{"formula": "AlGaBN3", "sg": "P3m1, No. 156", "xc": "PBEsol", "unit cell volume [Å³]": 55.55, "number of atoms in the cell": 6}